DFT results

## IrNb3S6 (#182)
DFT (r2SCAN) results
average interband dielectric loss factor ε″ over the 800–2500 nm band: 13

## wurtzite magnesium telluride, Te-site Sb, at the defect's most favorable μ limit
r²SCAN+rVV10 with HSE06 band edges results
ΔEf(q = +3) with the Fermi energy at the VBM: 0.30 eV
ΔEf(q = +2) with the Fermi energy at the VBM: 0.49 eV
ΔEf(q = +1) with the Fermi energy at the VBM: 0.74 eV
ΔEf(q = 0) with the Fermi energy at the VBM: 1.32 eV
ΔEf(q = -1) with the Fermi energy at the VBM: 2.49 eV

## Hg3Cd5S7Se (P3m1)
Stillinger-Weber (force field) results
V/N: 25 Å3/atom

## Mg2Y6Ga3Si (#107), (001)-plane biaxial strain: -1.6%
DFT (PBEsol) results
lowest optical phonon frequency at Γ (imaginary shown as negative): 79.14 1/cm